DFT results

Ba₃Mo₄O₁₆Sr [P1, triclinic] | r²SCAN shifted to the HSE06 gap | long-wavelength refractive index 1.95 | electronic part of the relative permittivity (ε_el) 3.80 | index of refraction at 589 nm 1.99 | long-wavelength birefringence 0.033 | Δn at 589 nm 0.036 | Abbe no. 33
lithium orthotantalate [C2/m, monoclinic] | r2SCAN meta-GGA | average Bader charge of Li 0.90 e | average Bader charge of Ta 2.95 e | average Bader charge of O -1.41 e
Ca6Al7O16 [I-43d] | r2SCAN meta-GGA | formation energy from the elements -3.27 eV atom⁻¹
cubic potassium hexachlororhenate | r²SCAN+rVV10 | T_ord (mean field) 35 K | Curie–Weiss θ -106 K | width of the magnon spectrum 12 meV | maximum spin-wave velocity 9.0 km s⁻¹ [expt.: Curie-Weiss temperature -55 K]
WC-type tantalum arsenide | r2SCAN meta-GGA | electron occupation of the 5d subshell per tantalum atom 4.1 | centroid of the occupied Ta 5d PDOS (E_F = 0) -2.82 eV | electron occupation of the 4s subshell per arsenic atom 1.5 | centroid of the occupied As 4s PDOS (E_F = 0) -11.99 eV | electron occupation of the 4p subshell per arsenic atom 3.6 | centroid of the occupied As 4p PDOS (E_F = 0) -4.12 eV
Ag₂BaGeS₃Se [P1, triclinic], mobile holes (h⁺) | r²SCAN + SOC (remark: The undoped crystal's own electrons and holes change the coefficient by 10 μV/K or more up to 10¹⁸ per cm³ at 900 K, and the second set's often at heavier doping and lower temperature too. Those values hang on the gap, and on giving electrons and holes the same relaxation time. r2SCAN usually makes a gap too narrow. HSE06 gives these bands a gap of 1.46 eV) | 300 K Seebeck coefficient when doped to 1e+18 carriers per cubic centimeter 396 μV/K | 300 K Seebeck coefficient when doped to 1e+19 carriers per cubic centimeter 206 μV/K | 300 K Seebeck coefficient when doped to 1e+20 carriers per cubic centimeter 66 μV/K
Cu₃Te₄Zn [P4̄3m, cubic] | r2SCAN meta-GGA | volume per atom 24.0 Å³/atom
ThCr2Si2-type As₂BaPd₂ | r2SCAN meta-GGA | mean Bader basin volume V_Bader of Ba 24.5 Å3 | mean Bader basin volume V_Bader of Pd 19.5 Å3 | mean Bader basin volume V_Bader of As 21.5 Å3
thallium triiodide(001) surface [Pnma, orthorhombic], 14.4 Å film | r2SCAN meta-GGA | valence band maximum below the vacuum level 6.44 eV
SiO₂ (001) [P4₁2₁2]/tetragonal MoO₂ (001) interface | r²SCAN+rVV10 (remark: this method missed its lab check) | zero-frequency relative permittivity of the film in the normal direction 3.86
Ni₃Sc(101̄7) surface [R3̄m, rhombohedral] | r2SCAN meta-GGA | workfunction 4.20 eV
Ac3NpP2N8 [P-3m1] | r²SCAN shifted to the HSE06 gap | long-wavelength refractive index 2.59 | electronic part of the relative permittivity (ε_el) 6.72 | index of refraction at 589 nm 2.84 | long-wavelength birefringence 0.003 | Δn at 589 nm 0.124 | direct optical absorption onset E_onset at 1 μm⁻¹ 2.38 eV
beta-tin selenide, +3% biaxial strain in the (001) plane, other dimensions held | AK13 | reciprocal of the direction-averaged inverse hole effective mass 0.163 m0 [expt.: unstrained SnSe (orthorhombic, Pnma): hole mass 0.15 m_e (density-of-states)]
OPoSr₂ [P4/nmm, tetragonal], +3% shear strain between [001] and [110] | DFT (PBEsol) | lowest optical-branch frequency at the BZ center (negative for an imaginary mode) 38.91 1/cm | mean electronic dielectric constant ε_∞ 6.086 | long-wavelength refractive index n_∞ averaged over polarisation directions 2.467
ullmannite-type BiIrS, electrons as charge carriers | HSE06 + SOC | 600 K Seebeck coefficient when doped to 1e+18 carriers per cubic centimeter -693 μV/K | 600 K Seebeck coefficient when doped to 1e+19 carriers per cubic centimeter -496 μV/K | 600 K Seebeck coefficient when doped to 1e+20 carriers per cubic centimeter -306 μV/K | 600 K Seebeck coefficient when doped to 1e+21 carriers per cubic centimeter -149 μV/K
ZnScAlO4 [Imma] | r2SCAN meta-GGA | K/μ 1.99 | v_l 8.20 km s⁻¹ | shear wave velocity 4.50 km s⁻¹ | mean sound velocity v_m 5.01 km s⁻¹ | T_D 679 K | κ_min 2.0 W/(m·K)
Tb3NS3 [Pnma] | r2SCAN meta-GGA | electron effective mass for density of states calculations 0.63 m0 | effective density of states for electrons at room temperature 1.3e+19 cm⁻³ | energy of the next conduction band above the lowest one 0.29 eV | hole effective mass m_h* 1.4 m0 | hole density-of-states effective mass 1.7 m0 | 300 K effective density of valence-band states N_V 5.7e+19 cm⁻³
Ga3OCl5 [P-1] | r²SCAN+rVV10 | volume per atom 24.8 Å³/atom
Cd5Hg3S8 [P3m1], I substituting for S (site 3 of 8), 1 in 24 | DFT-LDA (remark: doubtful: it includes the strain energy of another functional's geometry) | substitution energy 0.45 eV
Fe₄IrMo [F4̄3m, cubic] | r2SCAN meta-GGA | calculated E_g 0.00 eV
SrTe₂Tl₂ [R3̄m, rhombohedral] | HSE06 hybrid DFT | calculated direct gap E_g^dir 1.91 eV | calculated band gap including spin-orbit coupling 1.28 eV
GaYZn [Imm2, orthorhombic] | r2SCAN meta-GGA | real permittivity ε′ at 633 nm -4.1 | Im(ε) at 633 nm 12
TlBi4V5W4O32 [P1] | r²SCAN+rVV10 | shear modulus of elasticity 46 GPa | E 115 GPa
Ta4Nb3W2 [C2/m] | r2SCAN meta-GGA | unscreened intraband plasma energy 7.07 eV | minimum unscreened plasma energy over polarizations 6.50 eV | energy of the lowest plasmon mode 22.82 eV | plasmonic quality factor −ε_1/ε_2 at 633 nm 0.01 | solar absorptance of an opaque sample 33 % | luminous transmittance T_lum for a 10 nm thin film 24 %
BaCdOSe [P6₃mc, hexagonal], +1.5% biaxial strain in the (0001) plane | DFT (PBEsol) | lowest optical-branch frequency at the BZ center (negative for an imaginary mode) 40.51 1/cm | mean electronic dielectric constant ε_∞ 5.766 | long-wavelength refractive index n_∞ averaged over polarisation directions 2.401 | refractive index difference n_e − n_o -0.302
GaO₄Sc₃ [P2₁/c, monoclinic] | r2SCAN meta-GGA | calculated density 4.38 g/cm^3 | formation energy ΔE_cp relative to the most competing phases 94 meV/atom | atomisation energy per atom 6.49 eV atom⁻¹ | D(E_F) 0.06 per eV per atom
BaO₉W₇ [P4/mmm, tetragonal] | PET-OMAD-S (machine-learned potential) | volume per atom 11.9 Å³/atom
Hf₅N₆Ti [C2/m, monoclinic] | r2SCAN meta-GGA (remark: metallic, and in good metals electrons carry most of the heat) | K/μ 1.67 | v_l 6.31 km s⁻¹ | shear wave velocity 3.64 km s⁻¹ | mean sound velocity v_m 4.04 km s⁻¹ | T_D 536 K | κ_min 1.5 W/(m·K)
As₂KMg₂Rb [P4mm, tetragonal] | DFT (PBEsol) | volume per atom 27.3 Å³/atom
cesium auride [Cmcm, orthorhombic] | r2SCAN meta-GGA | formation energy from the elements -0.37 eV atom⁻¹
O₃PbV [P4mm, tetragonal], neutral point defect v_V, V-rich | r²SCAN+U | formation energy E_f 5.34 eV
C₁₄H₈Br₂N₂O₂Re [P1̄, triclinic] | r²SCAN+rVV10 | splitting between the top valence band and the next same-spin band 0.21 eV